First-principles data

1. TlBaYBr$_{6}$ [P-31c]: r²SCAN+rVV10 average Tl Bader charge 0.73 e, average Ba Bader charge 1.58 e, average Y Bader charge 2.09 e, average Br Bader charge -0.73 e
2. Na$_{3}$AlSb$_{2}$ [Ibam]: r²SCAN+rVV10 average Na Bader charge 0.81 e, average Al Bader charge 1.60 e, average Sb Bader charge -2.02 e
3. MgPd8Ga2 [C2/m]: r2SCAN average Mg Bader charge 1.61 e, average Pd Bader charge -0.38 e, average Ga Bader charge 0.71 e
4. TaNbInC [P-6m2]: r2SCAN average Ta Bader charge 1.29 e, average Nb Bader charge 1.19 e, average In Bader charge -0.52 e, average C Bader charge -1.96 e
5. CaPdGa [Pnma]: r2SCAN average Ca Bader charge 1.37 e, average Pd Bader charge -1.24 e, average Ga Bader charge -0.13 e
6. Rb$_{3}$VO(CO$_{3}$)(O$_{2}$)$_{2}$ [Cm]: r2SCAN average Rb Bader charge 0.90 e, average V Bader charge 2.22 e, average C Bader charge 2.34 e, average O Bader charge -0.91 e
7. ScMgZn10 [Pmmm]: r2SCAN average Sc Bader charge 1.52 e, average Mg Bader charge 1.56 e, average Zn Bader charge -0.31 e
8. tetragonal tungsten bronze K$_{2}$LaTa$_{5}$O$_{15}$: r2SCAN average K Bader charge 0.88 e, average La Bader charge 2.19 e, average Ta Bader charge 3.07 e, average O Bader charge -1.29 e
9. Ag$_{4}$In$_{3}$Sn [Pmm2]: r2SCAN average Ag Bader charge -0.34 e, average In Bader charge 0.37 e, average Sn Bader charge 0.25 e
10. NbFeP [Pnma]: r2SCAN average Nb Bader charge 1.26 e, average Fe Bader charge -0.04 e, average P Bader charge -1.23 e
11. Zr$_{2}$RhGa$_{8}$ [P4/mmm]: r2SCAN average Zr Bader charge 1.33 e, average Rh Bader charge -1.06 e, average Ga Bader charge -0.20 e
12. Ag$_{2}$In$_{8}$Ga [C2/m]: r2SCAN average Ag Bader charge -0.36 e, average In Bader charge 0.13 e, average Ga Bader charge -0.30 e
13. CaCuGe$_{2}$O$_{6}$ [C2/c]: r²SCAN+U average Ca Bader charge 1.62 e, average Cu Bader charge 1.25 e, average Ge Bader charge 2.49 e, average O Bader charge -1.31 e
14. C$_{12}$H$_{10}$Br$_{2}$O$_{3}$ [P-1]: r²SCAN+rVV10 average C Bader charge 0.24 e, average H Bader charge 0.08 e, average O Bader charge -1.15 e, average Br Bader charge -0.09 e
15. C$_{25}$H$_{32}$N$_{2}$O$_{7}$ [P1]: r²SCAN+rVV10 average C Bader charge 0.32 e, average H Bader charge 0.04 e, average O Bader charge -1.09 e, average N Bader charge -0.95 e
16. La$_{3}$ScSb$_{5}$ [P6$_{3}$/mcm]: r²SCAN+rVV10 average La Bader charge 1.49 e, average Sc Bader charge 1.50 e, average Sb Bader charge -1.20 e